Calculated properties

Nb2W [I4/mmm, tetragonal] | r²SCAN | bulk resistivity at room temperature: 12.0 μΩ-cm